DFT results

According to r2SCAN meta-GGA, tetragonal AgZnSn in No. 139 has an electrons per atom (filled shells, Ag 4d) of 9.8, a band centre from the Fermi level (filled shells, Ag 4d) of -5.31 eV, an electrons per atom (filled shells, Zn 3d) of 10, a band centre from the Fermi level (filled shells, Zn 3d) of -7.95 eV, an electrons per atom (filled shells, Sn 5s) of 1.6 and a band centre from the Fermi level (filled shells, Sn 5s) of -6.92 eV.
At the r2SCAN meta-GGA level, tetragonal NiAgAu₂ in No. 123 shows an electrons per atom (filled shells, Ni 3d) of 8.9, a band centre from the Fermi level (filled shells, Ni 3d) of -1.20 eV, an electrons per atom (filled shells, Ag 4d) of 9.9, a band centre from the Fermi level (filled shells, Ag 4d) of -4.62 eV, an electrons per atom (filled shells, Au 5d) of 9.7 and a band centre from the Fermi level (filled shells, Au 5d) of -4.54 eV.
At the r2SCAN meta-GGA level, rhombohedral ThOsH₆ in No. 166 shows an electrons per atom (filled shells, H 1s) of 1.1 and a band centre from the valence band top (filled shells, H 1s) of -3.83 eV.
According to r2SCAN+rVV10, monoclinic RbTlSiTe₂S in No. 12 has an electrons per atom (filled shells, Rb 4p) of 6.0, a band centre from the valence band top (filled shells, Rb 4p) of -10.97 eV, an electrons per atom (filled shells, Tl 6s) of 1.9, a band centre from the valence band top (filled shells, Tl 6s) of -4.50 eV, an electrons per atom (filled shells, Tl 6p) of 1.1 and an electrons per atom (filled shells, Si 3p) of 2.3.
According to r2SCAN meta-GGA, orthorhombic Ti₃C₂ in No. 70 has an electrons per atom (filled shells, Ti 3d) of 2.8, a band centre from the Fermi level (filled shells, Ti 3d) of -2.42 eV, an electrons per atom (filled shells, C 2p) of 3.4 and a band centre from the Fermi level (filled shells, C 2p) of -3.35 eV.
At the r2SCAN+rVV10 level, monoclinic Na₃USn₂Se₆ in No. 12 shows an electrons per atom (filled shells, U 6d) of 2.6, an electrons per atom (filled shells, U 5f) of 2.8, a band centre from the valence band top (filled shells, U 5f) of -1.17 eV, an electrons per atom (filled shells, Sn 5s) of 1.9, a band centre from the valence band top (filled shells, Sn 5s) of -5.35 eV and an electrons per atom (filled shells, Sn 5p) of 1.7.
At the r2SCAN meta-GGA level, hexagonal Mg₂TaAlB₈ in No. 191 shows an electrons per atom (filled shells, Ta 5d) of 3.8, a band centre from the Fermi level (filled shells, Ta 5d) of -4.49 eV, an electrons per atom (filled shells, Al 3p) of 1.4, a band centre from the Fermi level (filled shells, Al 3p) of -8.33 eV, an electrons per atom (filled shells, B 2p) of 2.8 and a band centre from the Fermi level (filled shells, B 2p) of -5.05 eV.
According to r2SCAN meta-GGA, orthorhombic PdInSn in No. 69 has an electrons per atom (filled shells, Sn 5s) of 1.5, a band centre from the Fermi level (filled shells, Sn 5s) of -7.05 eV, an electrons per atom (filled shells, Sn 5p) of 2.4 and a band centre from the Fermi level (filled shells, Sn 5p) of -3.59 eV.
At the r2SCAN meta-GGA level, ScZn2Sn2 in Cmcm shows an electrons per atom (filled shells, Sn 5p) of 3.0 and a band centre from the Fermi level (filled shells, Sn 5p) of -3.34 eV.
According to r2SCAN meta-GGA, orthorhombic CaAuIn in No. 62 has an electrons per atom (filled shells, Au 5d) of 9.7, a band centre from the Fermi level (filled shells, Au 5d) of -4.92 eV, an electrons per atom (filled shells, In 5s) of 1.5, a band centre from the Fermi level (filled shells, In 5s) of -5.61 eV, an electrons per atom (filled shells, In 5p) of 2.8 and a band centre from the Fermi level (filled shells, In 5p) of -2.53 eV.
At the r2SCAN meta-GGA level, hexagonal YPdAs in No. 186 shows an electrons per atom (filled shells, As 4p) of 3.9 and a band centre from the Fermi level (filled shells, As 4p) of -4.15 eV.
At the r2SCAN meta-GGA level, trigonal LaPdSbO₆ in No. 149 shows an electrons per atom (filled shells, Sb 5s) of 0.7, a band centre from the valence band top (filled shells, Sb 5s) of -7.60 eV, an electrons per atom (filled shells, Sb 5p) of 1.0, a band centre from the valence band top (filled shells, Sb 5p) of -4.50 eV, an electrons per atom (filled shells, O 2p) of 4.9 and a band centre from the valence band top (filled shells, O 2p) of -2.48 eV.
According to r2SCAN+U, monoclinic Co₃O₂F₄ in No. 12 has an electrons per atom (filled shells, Co 3d) of 6.9, a band centre from the valence band top (filled shells, Co 3d) of -4.03 eV, an electrons per atom (filled shells, O 2p) of 5.0, a band centre from the valence band top (filled shells, O 2p) of -2.96 eV, an electrons per atom (filled shells, F 2p) of 5.7 and a band centre from the valence band top (filled shells, F 2p) of -4.75 eV.
At the r2SCAN+U level, trigonal YMnCrO₆ in No. 163 shows an electrons per atom (filled shells, Y 4d) of 1.0, a band centre from the valence band top (filled shells, Y 4d) of -3.57 eV, an electrons per atom (filled shells, Mn 3d) of 4.8, a band centre from the valence band top (filled shells, Mn 3d) of -4.22 eV, an electrons per atom (filled shells, Cr 3d) of 3.8 and a band centre from the valence band top (filled shells, Cr 3d) of -3.96 eV.
According to r2SCAN meta-GGA, hexagonal CaBi₄Si₃O₁₃ in No. 173 has an electrons per atom (filled shells, Bi 6s) of 1.8, a band centre from the valence band top (filled shells, Bi 6s) of -8.00 eV, an electrons per atom (filled shells, Bi 6p) of 1.3, a band centre from the valence band top (filled shells, Bi 6p) of -3.80 eV, an electrons per atom (filled shells, Si 3p) of 0.9 and a band centre from the valence band top (filled shells, Si 3p) of -4.34 eV.
According to r2SCAN meta-GGA, KSc(SeO3)2 in P63mc has an electrons per atom (filled shells, O 2p) of 4.9 and a band centre from the valence band top (filled shells, O 2p) of -2.49 eV.